Calculated properties

Crystal & Space group & Theory & Result \\
\hline
hexagonal PdPt & P-6m2 & GGA-PBEsol & lowest optical phonon at the zone centre (negative if imaginary) 52.71 cm⁻¹; mean linear thermal expansion coefficient at 300 K 9.615 10⁻⁶/K; thermal expansion coefficient across the c axis at 300 K 9.745 10⁻⁶/K; thermal expansion coefficient along the c axis at 300 K 9.356 10⁻⁶/K; mean Grüneisen parameter at 300 K 2.486; heat capacity at constant pressure at 300 K 51.74 J/(mol K) \\
tetragonal Ge$_3$La$_2$PdPt$_4$ & P-4m2 & r²SCAN & energy above hull 53 meV/atom; cohesive energy 5.59 eV/atom; states at Fermi level 0.57 per eV per atom; unenhanced Sommerfeld coefficient 13.4 mJ/(mol K²); density 11.72 g/cm³; formation energy with spin-orbit coupling -0.933 eV/atom \\